{"compound": "Pb3HgS2Se2", "space_group": "R3m", "method": "SevenNet-0 (machine-learned potential)", "unit cell volume (hexagonal axes) [Å³]": 659.0, "number of formula units Z": 3}
{"compound": "Dy2Mn3Si5", "space_group": "P4/mnc", "method": "r²SCAN", "cell volume [Å³]": 617.6, "number of atoms in the cell": 40}
{"compound": "NaCuO", "space_group": "P4/mmm", "method": "MACE-MPA-0 (machine-learned potential)", "volume of the unit cell (Z = 1) [Å³]": 44.99}
{"compound": "brannerite-type manganese metavanadate", "space_group": "C2/m", "method": "PBEsol", "conventional cell volume [Å³]": 194.8, "number of atoms in the cell": 18}
{"compound": "MnCu3", "space_group": "Cmmm", "method": "PBEsol", "remark": "not the ground state", "unit cell volume (8 atoms) [Å³]": 94.70}
{"compound": "GeSi2O6", "space_group": "C222", "method": "PBE", "unit-cell volume (Z = 2) [Å³]": 267.3}
{"compound": "HfS2 (hafnium disulfide)", "space_group": "R-3m", "method": "rVV10", "unit cell volume (hexagonal axes) [Å³]": 209.1, "number of formula units Z": 3}
{"compound": "KLuF4 (potassium lutetium tetrafluoride)", "space_group": "Cmcm", "method": "r2SCAN+rVV10", "volume of the conventional unit cell (24 atoms) [Å³]": 444.7, "volume per atom [Å³]": 18.53}
{"compound": "VPd2Cu", "space_group": "I4/mmm", "method": "r²SCAN", "volume of the conventional unit cell (8 atoms) [Å³]": 110.2, "volume per atom [Å³]": 13.77}
{"compound": "LiCdP", "space_group": "P63mc", "method": "r2SCAN+rVV10", "unit cell volume [Å³]": 111.7, "number of atoms in the cell": 6}
{"compound": "Ti6Mo2CuNi3", "space_group": "I4mm", "method": "PET-OMat-S (machine-learned potential)", "conventional cell volume (Z = 2) [Å³]": 348.5, "volume per atom [Å³]": 14.52}
{"compound": "Ba2Sr3In6", "space_group": "P-6m2", "method": "r²SCAN", "unit cell volume [Å³]": 381.1, "number of formula units Z": 1}
{"compound": "NbWRuCu", "space_group": "Pmm2", "method": "BEEF-vdW", "conventional cell volume (4 atoms) [Å³]": 60.43}
{"compound": "La2YLuO6", "space_group": "R3", "method": "WC", "volume of the unit cell (hexagonal axes) [Å³]": 466.1, "number of formula units Z": 3}
{"compound": "Ba2UO2Br2F4", "space_group": "I4/mmm", "method": "r²SCAN", "volume of the conventional unit cell [Å³]": 473.2, "number of atoms in the cell": 22}
{"compound": "HfTi2Mg", "space_group": "P4/mmm", "method": "HSE06", "unit cell volume (4 atoms) [Å³]": 76.13}